Simulation summary

Within r²SCAN+rVV10, CuTeSe3 in P-1 is found to have an elastic constant (C44) of 13.3 GPa, an elastic constant (C55) of 11.5 GPa, an elastic constant (C66) of 16.2 GPa, an elastic constant (C14) of 10.0 GPa, an elastic constant (C15) of 1.0 GPa and an elastic constant (C16) of 0.3 GPa.
Fr2LiCeI6 in Fm-3m, No. 225 was studied in HSE06, where its calculated band gap equals 4.06 eV.
Within r²SCAN+rVV10, NbSbF10 in P-1 is found to have an elastic constant (C44) of 7.2 GPa, an elastic constant (C55) of 12.8 GPa, an elastic constant (C66) of 11.0 GPa, an elastic constant (C14) of 0.1 GPa, an elastic constant (C15) of -2.1 GPa and an elastic constant (C16) of -0.6 GPa.
Ni2In2SnSb in P-4m2 (on the lattice of Au2In2SnSb) was studied in HSE06, where its density of states within about 0.2 eV of the Fermi level equals 0.422 states/eV per atom.
Mg5VO6 in R-3m was studied in r2SCAN, where its calculated band gap equals 2.05 eV.
Sc2PdPt9 in P4/mmm was studied in r2SCAN, where its resistivity times mean free path along worst axis equals 14.7 ×10⁻¹⁶ Ω m².
Within HSE06, a nearest-neighbor F_O–P_Si pair in alpha-quartz SiO2 in P3221, No. 154 (remark: the host may rearrange around F_O(0)) is found to have a binding energy (positive if they attract) (between neutral defects) of 4.54 eV.
In2Se3 in Imm2 (at 600 K) was studied in r²SCAN+rVV10, where its cubic forces at classical thermal displacements percent of harmonic equals 28, its four phonon percent of heat carrying phonons scattering equals 37 and its tunnelling percent of conductivity equals 9.
ordered In0.25Al0.75As in P-43m, No. 215 was studied in r2SCAN, where its specific heat at 300 K equals 0.364 J/(g K).
Bi2Sb2S3 in R-3m, No. 166 was studied in HSE06+D3, where its density equals 6.95 g/cm³ and its energy above competing phases equals 55 meV/atom.
Within r2SCAN, LaIrSi2 in Cmcm, No. 63 is found to have a formation energy of -1.01 eV/atom.
Within r²SCAN+SOC, holes in Cu2ZnSiTe3S in Cm (remark: The undoped crystal's own electrons and holes change the coefficient by 10 μV/K or more up to 10¹⁸ per cm³ at 600 K and up to 10¹⁹ at 900 K, and the second set's often at heavier doping and lower temperature too. Those values, of which some even have their sign reversed, hang on the gap, and on giving electrons and holes the same relaxation time. r2SCAN usually makes a gap too narrow. HSE06 gives these bands a gap of 1.02 eV) is found to have a Seebeck coefficient at 900 K (doping 1e+18 per cm³) of -11 μV/K, a Seebeck coefficient at 900 K (doping 1e+19 per cm³) of 377 μV/K, a Seebeck coefficient at 900 K (doping 1e+20 per cm³) of 277 μV/K and a Seebeck coefficient at 900 K (doping 1e+21 per cm³) of 138 μV/K.
TiTaV2O6 in P1, No. 1 was studied in r²SCAN+U, where its elastic constant (C45) equals -0.9 GPa, its elastic constant (C46) equals 6.2 GPa and its elastic constant (C56) equals 22.4 GPa.
Rb3GdSb2O6 in P-3m1, No. 164 was studied in r2SCAN, where its magnetisation equals 0.33 T.
amorphous Si62B38 oxynitride with 30% N was studied in r²SCAN+rVV10 (remark: a learned potential made the glass; the cells have voids), where its mean Born charge (B) equals 2.14 e, its mean Born charge (N) equals -1.99 e, its mean Born charge (O) equals -1.70 e and its mean Born charge (Si) equals 3.24 e.
Within r²SCAN+SOC, Cs2GaH5 in I4mm is found to have a valence spin splitting of 0.00 meV, a conduction spin splitting of 0.00 meV and a conduction spin splitting coefficient α of 0.10 eV Å.
The (001) facet of Sr2SnO4 in Cmce, No. 64 (a half-occupied layer of O termination above O, from the bulk band edges) was studied in r2SCAN, where its surface electron affinity equals 2.68 eV.
Within r2SCAN, Cs2LiTlF6 in Fm-3m, No. 225 is found to have an electrons per atom (filled shells, Cs 5p) of 5.9, a band centre from the valence band top (filled shells, Cs 5p) of -4.05 eV, an electrons per atom (filled shells, Tl 6s) of 0.7, a band centre from the valence band top (filled shells, Tl 6s) of -4.30 eV, an electrons per atom (filled shells, Tl 6p) of 0.6 and a band centre from the valence band top (filled shells, Tl 6p) of -2.55 eV.
Within r²SCAN with HSE06 band edges, Si vacancy in Na5Pr4Si4O16F in I-4 (remark: 4f levels left out) is found to have a transition level above valence band (0/-1) of 2.61 eV, a transition level below conduction band (0/-1) of 3.63 eV, a transition level above valence band (-1/-2) of 2.78 eV, a transition level below conduction band (-1/-2) of 3.46 eV, a transition level above valence band (-2/-4) of 3.34 eV and a transition level below conduction band (-2/-4) of 2.90 eV.
C10H18O4 in P-1, No. 2 was studied in r²SCAN+rVV10, where its energy above hull equals 116 meV/atom, its cohesive energy equals 4.46 eV/atom and its density equals 1.32 g/cm³.
ThCuIn in F-43m was studied in r2SCAN, where its absorption of a small sphere in water (400 to 700 nm) equals 14 μm²/μm³ and its absorption of a small sphere in water (700 to 1350 nm) equals 4.2 μm²/μm³.
AgBi5S8 in F-43m, No. 216 was studied in r²SCAN+rVV10, where its shear modulus equals 8.1 GPa, its Young's modulus equals 23.3 GPa, its Poisson ratio equals 0.43, its density equals 6.06 g/cm³, its hydrostatic bulk modulus equals 58.0 GPa and its universal anisotropy index equals 0.04.
Within r²SCAN+rVV10, (In2O3)0.371(Ga2O3)0.144(SnO2)0.273(ZnO)0.212 glass (remark: a learned potential made the glass; this method failed its lab check; its conductivities tend to be low) is found to have a Allen-Feldman thermal conductivity (100 K) of 0.454 W/(m K), a Allen-Feldman thermal conductivity (150 K) of 0.596 W/(m K), a Allen-Feldman thermal conductivity (200 K) of 0.693 W/(m K), a Allen-Feldman thermal conductivity (250 K) of 0.760 W/(m K), a Allen-Feldman thermal conductivity (400 K) of 0.862 W/(m K) and a Allen-Feldman thermal conductivity (500 K) of 0.892 W/(m K).
The (100) facet of EuCuOSe in P4/nmm, No. 129 (EuCuOSe termination above EuCuOSe) was studied in r2SCAN, where its surface energy equals 0.76 J/m2.